formula & space group & case & method & calculated bandgap energy [eV] \\
\hline
CsMoAsO$_{6}$ & #62 & - & DFT-HSE06 & 3.50 \\
RbBrF$_{6}$ & #166 & - & DFT-HSE06 & 5.16 \\
CoCuAl & #99 & - & DFT-r2SCAN & 0.00 \\
PtSbP & #29 & - & DFT-r2SCAN & 0.44 \\
FeF$_{3}$ & #140 & - & r²SCAN+U & 4.26 \\
KGaGeAs$_{2}$ & #186 & - & DFT-r2SCAN & 0.48 \\
RbMn$_{4}$AsS$_{3}$ & #38 & - & DFT-HSE06 & 2.21 \\
CuMgAs & #129 & on the lattice of NaMgAs & DFT-HSE06 & 0.23 \\